Simulation summary

| formula | space group | case | method | result |
|---|---|---|---|---|
| triclinic tungstia | P1̄ | at 600 K | DFT (r2SCAN) | frequency below which heat is carried (50%) 85 cm-1; frequency below which heat is carried (90%) 370 cm-1 |
| BiAuO₃ | Pnma | at 600 K | r2SCAN+rVV10 | frequency below which heat is carried (50%) 45 cm-1; frequency below which heat is carried (90%) 154 cm-1 |
| Ge2Si2C | R3m | +2.4% biaxial strain in the (0001) plane | GFN1-xTB (tight binding) | density of states within about 0.2 eV of the Fermi level 0.046 states/eV per atom; energy relative to the unstrained cell 11.29 meV/atom; mean in-plane stress, positive in tension 4.072 GPa |
| V₆WCo | Pm3̄ | - | DFT (r2SCAN) | permittivity at 633 nm (ε1) -9.2; permittivity at 633 nm (ε2) 33 |
| HgInGaCl₄ | C2/m | - | r2SCAN+rVV10 | volume 34.5 Å³ per atom |
| KYMg₂S₄ | R3̄m | temperature: 300 | Boltzmann equation in PET-MAD, on a structure that the potential relaxed and DFT didn't | share of the lattice thermal conductivity that is tunnelling between modes at 300 K by the Boltzmann equation in a learned potential 1.59 %; share of the heat-carrying phonons' scattering that is by four-phonon collisions at 300 K by the Boltzmann equation in a learned potential 10.2 %; free path beyond which half of the heat is carried at 300 K by the Boltzmann equation in a learned potential 30.7 nm; lattice thermal conductivity along a at 300 K by the Boltzmann equation in a learned potential 10.52 W/(m K); lattice thermal conductivity along b at 300 K by the Boltzmann equation in a learned potential 10.52 W/(m K); lattice thermal conductivity along c at 300 K by the Boltzmann equation in a learned potential 2.90 W/(m K) |
| WMo₂Te₂Se₄ | P3m1 | - | hybrid DFT (HSE06) | computed band gap 0.86 eV |
| La3Ge5 | P-62c | - | DFT (r2SCAN) | mean interband ε2 from 800 to 2500 nm 28 |
| La₄IrIn₃ | P4/mmm | - | DFT (r2SCAN) | absorption of a small sphere in water (400 to 700 nm) 18 μm²/μm³; absorption of a small sphere in water (700 to 1350 nm) 5.8 μm²/μm³ |
| Ga2AlN3 | Imm2 | - | DFT (r2SCAN) | electron-phonon coupling λ with 0.1 holes per atom in r2SCAN 0.24; logarithmic mean energy of the phonons that couple with 0.1 holes per atom in r2SCAN 37.7 meV; superconducting temperature by anisotropic theory with 0.1 holes per atom in r2SCAN 0.0 K; superconducting temperature with 0.1 holes per atom in r2SCAN 0.0 K |
| wolframite-type InVO4 | P2/c | electrons | r2SCAN + spin-orbit coupling | highest power factor over relaxation time (300 K) 9.9 ×10¹⁰ W/(m K² s); highest power factor over relaxation time (600 K) 23 ×10¹⁰ W/(m K² s); highest power factor over relaxation time (900 K) 30 ×10¹⁰ W/(m K² s) |
| VSe₂O₆ | P4cc | - | r2SCAN+U | shear modulus 27.7 GPa; Young's modulus 67.1 GPa; Poisson ratio 0.21; density 4.07 g/cm³; hydrostatic bulk modulus 35.6 GPa; universal anisotropy index 0.98 |
| Sr₃V₂S₈ | R3̄m | - | r2SCAN shifted to the HSE06 gap | refractive index at long wavelengths 2.66; electronic permittivity 7.05; refractive index at 589 nm 3.43; birefringence at long wavelengths 0.073; birefringence at 589 nm 0.547; onset of direct absorption at 1 per μm 2.10 eV |
| ordered Hf₀.₂₅Zr₀.₇₅C | Pm3̄m | on the lattice of HfNb3C4 | DFT (PBEsol) | density of states within about 0.2 eV of the Fermi level 0.137 states/eV per atom |
| Er₂O₂Se (011̄1) on a c-BN (110) substrate | - | - | r2SCAN+rVV10 | work of separation 0.95 J/m²; shortest distance across 1.48 Å; interface dipole -1.05 eV |
| BaHfSi₃O₉ | P6̄c2 | Nb_Hf center | r2SCAN with HSE06 band edges | transition level above valence band (0/-1) 5.35 eV |